First-principles data

GeHfZr (P-62m, #189) / r2SCAN / energy above hull 0.0 meV/atom / cohesive energy 6.08 eV/atom / states at Fermi level 0.43 per eV per atom / unenhanced Sommerfeld coefficient 3.03 mJ/(mol K²) / density 9.55 g/cm³ / formation energy with spin-orbit coupling -0.767 eV/atom
Ti3P-type Nb3Si / r2SCAN / vibrational entropy (50 K) 6.8 J/(mol K) / vibrational entropy (100 K) 30.0 J/(mol K) / vibrational entropy (200 K) 76.4 J/(mol K) / vibrational entropy (298 K) 110.4 J/(mol K) / vibrational entropy (600 K) 176.0 J/(mol K) / vibrational entropy (1000 K) 226.4 J/(mol K)
Pd5AuAs (P4/mmm) / r2SCAN / energy above hull 0.0 meV/atom / cohesive energy 4.09 eV/atom / states at Fermi level 0.44 per eV per atom / unenhanced Sommerfeld coefficient 7.21 mJ/(mol K²) / density 11.95 g/cm³ / formation energy with spin-orbit coupling -0.264 eV/atom
AlB2-type B2Sc, spin-orbit: if heavy / r²SCAN with the coupling to phonons / Sommerfeld coefficient γ in r2SCAN, with any correction for spin-orbit coupling 2.62 mJ/(mol K²); vs measured: Sommerfeld coefficient 2.199 mJ/(mol K²)
Au2PtZn3 (P4/mmm, #123) / r2SCAN / energy above hull 22 meV/atom / cohesive energy 3.17 eV/atom / states at Fermi level 0.29 per eV per atom / unenhanced Sommerfeld coefficient 4.14 mJ/(mol K²) / density 14.34 g/cm³ / formation energy with spin-orbit coupling -0.338 eV/atom
Cu6FeGeS8 (F-43m) / r2SCAN / energy above hull 6 meV/atom / cohesive energy 3.89 eV/atom / states at Fermi level 0.48 per eV per atom / unenhanced Sommerfeld coefficient 18.1 mJ/(mol K²) / density 4.46 g/cm³
58.5HfO2·39WO3·2.6La2O3 glass / r²SCAN+rVV10 (remark: a learned potential made the glass) / vibrational entropy at 300 K 2.55 k_B per atom / zero-point energy 70.5 meV/atom
RhTiZn (Cmcm, #63) / r2SCAN / energy above hull 42 meV/atom / cohesive energy 4.49 eV/atom / states at Fermi level 0.50 per eV per atom / unenhanced Sommerfeld coefficient 3.51 mJ/(mol K²) / density 8.06 g/cm³